Simulation summary

Crystal	Symmetry	Functional	Remark	Energy relative to the composition-weighted average of Mg₂Sc₂Co and Mg₂Sc₂Ni in their I4/mmm forms [meV/atom]
Mg₄Sc₄CoNi	Cmmm	DFT-LDA	doubtful: it includes the strain energy of another functional's geometry	3.411